DFT results

We ran HISS on orthorhombic NbW₂Mo₉ (Immm, #71) (+1.5% biaxial strain parallel to (010)) and found that its calculated band gap is 0.0 eV.